{"formula": "H1 O1 Yb1", "sg": "F-43m, No. 216", "xc": "r²SCAN+rVV10", "unit cell volume (Z = 4) [Å³]": 136.2}
{"formula": "Na2AgP4O12", "sg": "C2/c", "xc": "DFT-r2SCAN", "unit cell volume [Å³]": 1039, "number of formula units Z": 4}
{"formula": "F1 N1 Sn2", "sg": "Pmn21, No. 31", "xc": "DFT (LDA)", "unit cell volume [Å³]": 139.9, "number of atoms in the cell": 8}
{"formula": "Ni3Sn", "sg": "P63/mmc", "xc": "SOGGA", "unit cell volume [Å³]": 98.42, "number of atoms in the cell": 8, "volume per atom [Å³]": 12.30}
{"formula": "Tl4In2Se5", "sg": "P31m", "xc": "HSE06+D3", "unit cell volume [Å³]": 333.6, "number of atoms in the cell": 11}
{"formula": "SrSn2Cl6·5H2O", "sg": "C2/c, No. 15", "xc": "r²SCAN+rVV10", "unit cell volume (96 atoms) [Å³]": 1413}
{"formula": "zinc-blende mercury telluride", "xc": "PW91", "unit cell volume [Å³]": 292.7, "number of atoms in the cell": 8}
{"formula": "Mo2 S7 Se1 W2", "sg": "Pm, No. 6", "xc": "rev-vdW-DF2", "unit cell volume [Å³]": 221.8, "number of formula units Z": 1}
{"formula": "chromium gallium carbide MAX phase", "xc": "revTPSS", "unit cell volume [Å³]": 86.10, "number of formula units Z": 2}
{"formula": "L10 PtFe", "sg": "P4/mmm, No. 123", "xc": "SevenNet-0 (machine-learned potential)", "unit cell volume [Å³]": 28.10, "number of atoms in the cell": 2}
{"formula": "Hg2 Pt3 Se1", "sg": "I4/mmm, No. 139", "xc": "DFT-r2SCAN", "unit cell volume (24 atoms) [Å³]": 454.1}
{"formula": "europium(II) carbonate (EuCO3)", "sg": "R3m, No. 160", "xc": "r²SCAN+rVV10", "unit cell volume (hexagonal axes) [Å³]": 184.8, "number of formula units Z": 3}